Calculated properties

orthorhombic CuAl2Si2O7F2 (Pnma) by r2SCAN+U -> energy above hull 0.0 meV/atom, density 3.63 g/cm³
triclinic C8H10CuN8O6 (P-1) by r2SCAN+rVV10 -> energy above hull 399 meV/atom, cohesive energy 4.58 eV/atom, density 1.96 g/cm³
trigonal LiPtIO6 (P-31c) by DFT-r2SCAN -> energy above hull 19 meV/atom, cohesive energy 3.59 eV/atom, density 6.68 g/cm³, formation energy with spin-orbit coupling -0.749 eV/atom
orthorhombic Sr4MgSi2N6 (Fddd) by DFT-r2SCAN -> energy above hull 0.0 meV/atom, cohesive energy 4.85 eV/atom, density 4.27 g/cm³